Calculated properties

Compound, Symmetry, Case, Functional, Remark, Result
Zn6TiO8, "Fm-3m, no. 225", -, PET-OMat-S (machine-learned potential), -, volume 10.8 Å^3/atom
DyAl3Cl12, "P3112, no. 151", "chlorine-site vacancy (V_Cl), site 6c at 0.01 0.18 0.51", r2SCAN+rVV10 with HSE06 band edges, 4f levels left out, (+/0) charge transition level above the VBM 3.60 eV; (+/0) charge transition level below the CBM 2.11 eV; (0/-) charge transition level above the VBM 3.84 eV; (0/-) charge transition level below the CBM 1.86 eV
AlMoSbO6, "P-31c, no. 163", -, DFT-r2SCAN, -, V_zz(O) -7.79 ×10²¹ V/m²; EFG asymmetry (O) 0.96; magnitude of e²qQ/h at the O site 4.82 MHz; maximum oxygen nuclear quadrupole resonance (NQR) frequency 1.28 MHz
RbLiTeBr6, "P312, no. 149", -, DFT-HSE06, -, conduction-band effective mass 1.60 m0
Y2O2(SeO4), "I41/acd, no. 142", -, DFT-r2SCAN, -, modulus of rigidity 58.7 GPa; Young modulus 152 GPa; Poisson ratio 0.30; density ρ 5.16 g/cm³; B 126 GPa; Ranganathan–Ostoja-Starzewski anisotropy index 0.18
Cd4MnS5, R3m, -, r2SCAN+rVV10, -, V_zz(Mn) -0.32 ×10²¹ V/m²; EFG asymmetry (Mn) 0.90; magnitude of e²qQ/h at the Mn site 2.55 MHz; maximum manganese nuclear quadrupole resonance (NQR) frequency 0.685 MHz
Cs2KPu3O12, "R-3m, no. 166", -, r2SCAN+U, -, Pu-projected spin moment magnitude from a calculation with spin-orbit coupling 1.00 μ_B; total spin moment (SOC included) 0.97 μB per formula unit
Cd2ZnC10N4O8H14Cl4, P-1, -, DSH, -, calculated lowest direct bandgap 6.390 eV
Ti2CoRh, "P4/mmm, no. 123", -, DFT-r2SCAN, -, elastic tensor component C11 282 GPa; elastic tensor component C12 125 GPa; elastic tensor component C13 139 GPa; elastic tensor component C33 291 GPa; elastic tensor component C44 81.7 GPa; elastic tensor component C66 78.2 GPa
Sr2FeO3Br, "P4/nmm, no. 129", -, r2SCAN+U+rVV10 and HSE06, -, position of the strongest infrared absorption band 309 1/cm; integrated molar absorption coefficient of the strongest IR band 1877 km/mol; ΣI_IR 4475 km/mol; maximum polar-mode LO frequency ω_LO 693 1/cm
Ca7CuZn8O16, "P1, no. 1", -, r2SCANh, -, calculated energy band gap 2.54 eV
C2H30MgO18S2, "R-3, no. 148", -, r2SCAN+rVV10, -, convex hull distance ΔE_hull 37 meV per atom; E_coh per atom 3.81 eV/atom; density ρ 1.45 g/cm³
c-indium sesquioxide, -, "interstitial arsenic atom (As_i), in the growth that favours it most", r2SCAN with HSE06 band edges, -, "formation energy (charge +5, Fermi level at VBM) -4.12 eV; formation energy (charge +4, Fermi level at VBM) -3.37 eV; formation energy (charge +3, Fermi level at VBM) -3.01 eV; formation energy (charge 0, Fermi level at VBM) 4.42 eV"
Li4SmTb3Se8, R-3m, -, r2SCAN shifted to the HSE06 gap, 4f levels left out, "calculated onset–gap separation (E_onset − E_gap) 1.06 eV; optical absorption edge at 10 μm⁻¹ (direct transitions only) 3.39 eV; α_dir(589 nm) 0.00 per μm; ideal solar cell efficiency η (thickness L = 0.5 μm, direct absorption) 1.7 %"
LaCu4Al, Cmmm, interstitial H, DFT-r2SCAN, -, E_bind (single H interstitial) 0.26 eV; change in cell volume induced by one extra hydrogen atom 1.3 Å3; net cell magnetic moment change ΔM for one added H atom 0.00 μ_B
CaMg2Co9, "R-3m, no. 166", -, r2SCAN + spin-orbit coupling, -, MAE density 2.54 MJ/m³; magnetocrystalline anisotropy (MCA) 0.29 meV per magnetic atom; μ₀H_K 6.0 T; magnetic hardness parameter 1.68; upper bound on (BH)_max 225 kJ/m³; spin contribution to the magnetization 1.06 T